Simulation summary

| crystal | space group | system | theory | remark | result |
|---|---|---|---|---|---|
| Ga3O3(PO4) | No. 160 | zinc dopant on a gallium site | r2SCAN with HSE06 band edges | further charges may be stable | acceptor ionization energy (0/1−) 1.88 eV; (0/1−) charge transition level below the CBM 3.56 eV |
| ScCoPt2 | No. 123 | - | r²SCAN | - | mean Bader basin volume V_Bader of Sc 9.2 Å3; mean Bader basin volume V_Bader of Co 11.9 Å3; mean Bader basin volume V_Bader of Pt 19.6 Å3 |
| Hg2Mg4SeTe5 | P3m1 | +1.6% uniaxial strain along [11-20], other dimensions held | PET-OMat-S (machine-learned potential) | - | lowest optical-branch frequency at the BZ center (negative for an imaginary mode) 15.98 cm-1 |
| Nb(110) (Im-3m)/CaCN2(01-12) (R-3m) | - | - | r2SCAN+rVV10 | - | d_min (film–substrate) 2.23 Å; potential step due to the interface dipole 2.77 eV |
| K2BaFeO4 | No. 82 | - | r2SCAN+U | - | Vzz(O) -7.07 ×10²¹ V/m²; η of the EFG at O 0.85; magnitude of the O quadrupole coupling constant 4.38 MHz; highest nuclear quadrupole resonance frequency of oxygen 1.19 MHz |
| RhH(100) surface | No. 225 | outermost layer RhH, subsurface RhH | r²SCAN | - | surface energy σ 1.46 J m-2 |
| Ni8PdPt6 | No. 12 | - | r²SCAN | - | mean Bader basin volume V_Bader of Ni 10.3 Å3; mean Bader basin volume V_Bader of Pd 13.9 Å3; mean Bader basin volume V_Bader of Pt 16.4 Å3 |
| Na4Br3Cl | No. 221 | - | r2SCAN+rVV10 | - | energy above the convex hull 9 meV/atom; crystal binding energy relative to isolated atoms 3.16 eV/atom; mass density 3.09 g/cc |
| Tl2WO4 | No. 5 | - | DD-RSH-CAM with spin-orbit coupling | - | theoretical lowest direct band-to-band transition energy minus band gap in DD-RSH-CAM 0.28 eV |
| HgZnO2 | No. 166 | - | HSE | - | theoretical energy gap 2.23 eV |
| Ca2GaBi4 | No. 139 | - | r2SCAN+rVV10 | - | real part of the dielectric function at 633 nm -14; ε″(633 nm) 15 |
| CaTa6O12 | No. 44 | - | r²SCAN | - | ΔEf -2.97 eV/atom |
| BaFe(SeO4)2 | No. 2 | - | r2SCAN+U | - | electron effective mass me* at 16° from a 0.50 m₀; me* at 14° from b 0.51 m₀; electron effective mass perpendicular to the ab plane 0.62 m₀ |
| K2InGaSn4 | No. 9 | temperature: 300 | r2SCAN+rVV10 | - | lattice thermal conductivity along the most conductive direction at room temperature (BTE, r2SCAN) 1.43 W/mK; mean κ_lat at room temperature with no phonon–isotope scattering (r2SCAN phonon BTE) 1.29 W/mK; four-phonon contribution to the total scattering rate of heat-carrying phonons at room temperature (BTE, r2SCAN) 8.6 %; Λ50 at room temperature (phonon BTE, r2SCAN) 66.8 nm; a-axis lattice thermal conductivity at room temperature (r2SCAN, phonon BTE) 1.43 W/mK; lattice thermal conductivity along the b axis at room temperature (BTE, r2SCAN) 1.26 W/mK |
| Co(0001) on Y2SiO5(001) (X2 oxyorthosilicate structure) | - | - | r2SCAN+rVV10 | this method failed a lab check: a work of adhesion's change between two substrates | W_sep 1.05 J m-2; metal–substrate work of adhesion Wa (not exceeding 2σ_metal) 1.05 J m-2; wetting angle θ 126 deg |
| CaRhIr2B2 | No. 65 | - | r²SCAN | - | average Bader charge of Ca 1.39 e; average Bader charge of Rh -0.32 e; average Bader charge of Ir -0.57 e; average Bader charge of B 0.04 e |
| C15H14ClN5O4 | C2/c | - | r2SCAN+rVV10 | - | Vzz(Cl) 0.88 ×10²¹ V/m²; η of the EFG at Cl 0.81; magnitude of the Cl quadrupole coupling constant 1.73 MHz; highest nuclear quadrupole resonance frequency of chlorine 0.958 MHz |
| ScFe2Ge2 | No. 139 | - | r²SCAN | - | Sc 3d contribution to N(EF) in states per eV per Sc atom 0.54; Fe 3d contribution to N(EF) in states per eV per Fe atom 0.42; Ge 4s contribution to N(EF) in states per eV per Ge atom 0.014; Ge 4p contribution to N(EF) in states per eV per Ge atom 0.15 |
| Mn3Ge5(103) surface | No. 118 | outermost layer half a layer of Ge, subsurface Ge, Ge and Mn3Ge | r²SCAN | - | E_vac − EF 4.52 eV |
| monoclinic HfO2 | No. 14 | complex formed by an indium dopant on a hafnium site and a silicon dopant on a hafnium site | HSE | the host may rearrange around In_Hf–Si_Hf(+2); shallow levels aren't counted | most positive stable net charge 2 e |
| KBaUCl6 | No. 163 | - | r2SCAN+U | - | ΔE to next VB (same spin) 0.00 eV |
| Ca2RhN2 | No. 139 | neutral calcium vacancy defect, 25-atom supercell | HISS | doubtful: the cells may be in different spin or electronic states, so their differences needn't come from the stated change | near-Fermi-level density of states (DOS, window half-width ≈ 0.4 eV) 0.433 states/eV per atom |
| Sc2CrSbO8 | No. 65 | - | r2SCAN+U | - | Vzz(Sc) -0.30 ×10²¹ V/m²; η of the EFG at Sc 0.86; magnitude of the Sc quadrupole coupling constant 1.60 MHz; highest nuclear quadrupole resonance frequency of scandium 0.315 MHz; Vzz(Cr) -1.22 ×10²¹ V/m²; η of the EFG at Cr 0.87 |
| YVO4(100) (I41/amd)/Ar(111) (Fm-3m) | - | - | r2SCAN+rVV10 with HSE06 band edges | - | valence band offset ΔEv (positive if lower in the substrate) 2.35 eV; conduction band offset ΔEc (positive if lower in the substrate) -3.61 eV |